Co17YSm (R3m, no. 160) / DFT-PBE / cell volume V (hexagonal axes): 725.0 Å³ / number of formula units Z: 3
Li2S (Fm-3m) / HSE06+D3 / cell volume V (Z = 4): 168.8 Å³
scandium aluminate (R32, no. 155) / SevenNet-l3i5 (machine-learned potential) / unit-cell volume (hexagonal axes): 310.2 Å³ / number of atoms in the cell: 30 / volume per atom: 10.34 Å³
Ca2Ir4ZnGa3 (P-4m2) / DFT (r2SCAN) / unit cell volume (10 atoms): 180.1 Å³
FeSi-type RuSi (P213) / PET-MAD-S 1.6+D3(BJ) (machine-learned potential) / cell volume V: 102.8 Å³ / number of formula units Z: 4
Al2MgTe2Cl2 (P3m1, no. 156) / r2SCAN+rVV10 / unit cell volume (Z = 1): 194.2 Å³ / volume per atom: 27.74 Å³
Na3LaO3 (Pm-3m) / DFT (r2SCAN) / unit cell volume (Z = 1): 115.1 Å³
Cd2SeTe (R3m, no. 160) / PBEsol+D3(BJ) / unit-cell volume (hexagonal axes): 356.8 Å³ / number of formula units Z: 3
B2 RhZn / DFT (r2SCAN) / unit cell volume: 26.99 Å³ / number of formula units Z: 1 / volume per atom: 13.49 Å³
SnFeRh2 (I4/mmm, no. 139) / BEEF-vdW / unit-cell volume (Z = 2): 123.9 Å³ / volume per atom: 15.49 Å³
TlAlTe2 (I4/mcm) / DFT (r2SCAN) / conventional cell volume (16 atoms): 512.3 Å³
Co2ZrSb (P6_3/mmc, no. 194) / DFT-PBEsol / unit cell volume: 121.7 Å³ / number of formula units Z: 2
cesium bismuthide (Fm-3m, no. 225) / DFT (r2SCAN) / cell volume V: 824.3 Å³ / number of atoms in the cell: 16 / volume per atom: 51.52 Å³
Sr2TeSeV4O16 (C2/m) / DFT (r2SCAN) / unit cell volume (Z = 2): 725.8 Å³
Al2NP (P3m1, no. 156) / DFT (r2SCAN) / unit cell volume: 119.7 Å³ / number of formula units Z: 2
Rb2TeBr4I2 (C2/m, no. 12) / DFT-PBEsol / conventional cell volume (Z = 2): 671.9 Å³ / volume per atom: 37.33 Å³
GaSH (P-6m2) / HISS / unit cell volume (Z = 1): 35.03 Å³
ZnB12O24H10 (P2_1/c, no. 14) / hybrid DFT (HSE06) / unit-cell volume: 853.5 Å³ / number of formula units Z: 2
Tl2KCsSe4 (I422, no. 97) / HSE03 / unit cell volume: 529.7 Å³ / number of formula units Z: 2
TaSm3O7 (Ama2, no. 40) / DFT (r2SCAN) / unit cell volume: 619.1 Å³ / number of atoms in the cell: 44
nickel oxide (I4/mmm, no. 139) / vdW-DF / conventional cell volume (Z = 2): 39.53 Å³
SiO2 (Fddd) / PBE+D3 / volume of the unit cell: 662.9 Å³ / number of formula units Z: 16
ZnPdY4 (P4/mmm, no. 123) / DFT (LDA) / unit cell volume (Z = 1): 143.6 Å³ / volume per atom: 23.93 Å³
Al7P4Sb2As (P1, no. 1) / DFT-PBEsol / conventional cell volume: 321.3 Å³ / number of atoms in the cell: 14